Calculated properties

SrTlAlTeSe3 [Aem2] by DFT (r2SCAN) (remark: doubtful) => mean high-frequency relative permittivity 8.713, static refractive index n(0) averaged over directions 2.952
SiGe4C [No. 156], +2.25% uniaxial strain along [1-100] by hybrid DFT (HSE06) => strain energy 4.139 meV/atom, uniaxial stress σ (positive in tension) 3.116 GPa
Sc4Rh2PdGa [R-3m] by DFT (r2SCAN) => ρλ product along the least favorable axis 13.8 ×10⁻¹⁶ Ω m²
amorphous indium zinc gallium oxide (Zn/(In+Zn+Ga) = 0.39, Ga/(In+Zn+Ga) = 0.06) by r²SCAN with HSE06's shift (remark: a learned potential made the glass) => n (λ = 633 nm) 2.125
MoSi2-type Ti2Zn by DFT (r2SCAN) => interband part of Im ε(ω) at a photon energy of 3 eV 12, interband part of Im ε(ω) at a photon energy of 5 eV 5.2
Y2In2SeS3 [P3m1] by r²SCAN+rVV10 and r²SCAN => frequency of the most intense IR-active phonon 194 cm^-1, integrated intensity of the strongest infrared absorption band 1444 km/mol, infrared intensity sum 4287 km/mol, highest longitudinal-optic (LO) polar mode frequency 305 cm^-1
Li2EuGeS4 [I-42m], at 300 K by DFT (r2SCAN) => a-axis lattice thermal conductivity of a single 100 nm grain 1.9 W/mK, lattice thermal conductivity along the b axis within a single 100 nm grain 1.9 W/mK, lattice thermal conductivity κL of an individual 100 nm crystallite along the c axis 1.6 W/mK
PbHf(AsO4)2 [No. 12] by DFT (r2SCAN) => electron density-of-states effective mass 0.75 m0, CB effective density of states at 300 K 1.6e+19 per cm³, energy difference between the first and second conduction bands 0.78 eV, effective mass (holes) 1.8 m0, valence band DOS mass 3.0 m0, valence band effective density of states Nv at 300 K 1.3e+20 per cm³
Cu4Te5Br [No. 59] by a learned potential, on a structure that the potential relaxed and DFT didn't => MLIP-relaxed volume (no DFT relaxation) 24.61 A^3/atom, energy of formation ΔEf from a machine-learned interatomic potential at the geometry optimized with that potential rather than DFT -0.061 eV per atom, ΔE_MLIP vs. competing phases (MLIP-relaxed, not DFT-relaxed) 110 meV/atom
Ru6Cu2IrCo6 [No. 8] by DFT (r2SCAN) (remark: not the ground state) => d_min(Co–first shell) 2.547 Å, maximum distance from Co to its first-shell neighbors 2.637 Å
K2AuCuTe2 [No. 12] by DFT (LDA) => lowest zone-centre optic mode frequency (negative when imaginary) 11.97 cm^-1
ordered Ga0.25Al0.75Sb [No. 31] by HSE06+D3 => calculated band gap 1.35 eV
ordered Si0.1Ge0.9 [No. 119], +1.6% uniaxial strain along [110] by hybrid DFT (HSE06) => mean atomic volume 22.8 A^3/atom
tetragonal YNbO4, Nb vacancy by r²SCAN with HSE06 band edges => charge-state transition level (+/2+) referenced to the VBM 1.50 eV, charge-state transition level (+/2+) under the CBM 3.95 eV, charge-state transition level (0/+) referenced to the VBM 1.82 eV, charge-state transition level (0/+) under the CBM 3.64 eV
K3HoOs2O9 [No. 164] by hybrid DFT (HSE06) (remark: 4f levels left out) => calculated band gap 0.00 eV
ThIr2Si2 [No. 129] by Meep, on r²SCAN => WGP ER (λ = 365 nm) 29.9 dB, wire-grid polarizer transmittance at 365 nm 65 %